DFT results

## intermetallic FePtMn6 (Cmcm, orthorhombic)
DFT (PBEsol) results
remark: doubtful
volume of the unit cell: 363.2 Å³
number of atoms in the cell: 32

## magnesium hafnium selenide (Mg2HfSe4) (Fd-3m, cubic)
r2SCAN+rVV10 results
volume of the unit cell: 1373 Å³
number of atoms in the cell: 56

## Zr3STe3Se2 (P1)
HSE06+D3(BJ) results
unit-cell volume (Z = 1): 233.4 Å³
volume per atom: 25.93 Å³

## intermetallic NiAg2Cu4 (R3m, rhombohedral)
EAM (force field) results
volume of the unit cell (hexagonal axes, 21 atoms): 285.8 Å³

## intermetallic TaPd3Pt4 (I4/mmm, tetragonal)
DFT (r2SCAN) results
cell volume: 245.0 Å³
number of atoms in the cell: 16
volume per atom: 15.31 Å³

## MnP-type PdSi (Pnma)
DFT (r2SCAN) results
unit cell volume (8 atoms): 118.1 Å³

## intermetallic NiCo3 (Pm-3m, cubic)
DFT (r2SCAN) results
volume of the unit cell: 42.78 Å³
number of atoms in the cell: 4

## Ag2SnTeO6 (C2/m)
DFT (r2SCAN) results
unit cell volume (20 atoms): 240.0 Å³